CdHfBr6 [R-3] by HSE06+D3 -> cell volume V (hexagonal axes) 680.6 Å³, number of atoms in the cell 24, volume per atom 28.36 Å³
BaCa2Sn [Cmcm, No. 63] by MACE-MPA-0 (machine-learned potential) (remark: doubtful: it relaxed to a cell whose proportions differ from the given one's by over 8%) -> unit-cell volume (Z = 4) 639.6 Å³, volume per atom 39.97 Å³
HgSnS3 [Cmc21] by HSE06+D3 -> unit cell volume (Z = 4) 437.8 Å³
sillimanite (Al2SiO5) [Pnma, No. 62] by GGA-PBEsol -> volume of the conventional unit cell 334.9 Å³, number of formula units Z 4
Zr3NiRhAuAl3 [P-6, No. 174] by r²SCAN -> volume of the conventional unit cell 154.9 Å³, number of atoms in the cell 9
SrTl3 [Pm-3m, No. 221] by GGA-PBE -> unit cell volume (4 atoms) 126.1 Å³, volume per atom 31.52 Å³
BaLaNO [R3m] by MACE-MPA-0 (machine-learned potential) -> unit-cell volume (hexagonal axes, Z = 3) 240.1 Å³
Li3OCl [P4/nmm] by optB86b-vdW -> unit-cell volume 124.4 Å³, number of atoms in the cell 10
K2InMoF6 [Pmmn] by r2SCAN+U -> cell volume 404.6 Å³, number of formula units Z 2
Fe2TiSi [Fm-3m] by r²SCAN -> conventional cell volume 179.8 Å³, number of formula units Z 4, volume per atom 11.24 Å³
Sn3SeTe2 [P-3m1, No. 164] by vdW-DF3-opt2 -> unit cell volume (Z = 1) 182.6 Å³
Cs2CdGeO4 [I-4, No. 82] by HSE -> unit cell volume 317.2 Å³, number of atoms in the cell 16
Hf2CoSi2 [C2/m, No. 12] by r²SCAN -> unit cell volume (Z = 4) 308.6 Å³
Sc4PdAg [Cmmm, No. 65] by r²SCAN -> unit cell volume (12 atoms) 255.2 Å³
KNaCdTe2 [I-4m2, No. 119] by vdW-DF3-opt1 -> conventional cell volume (10 atoms) 323.7 Å³
Ca2ScIn3O8 [Cm, No. 8] by r2SCANh -> unit cell volume (28 atoms) 345.8 Å³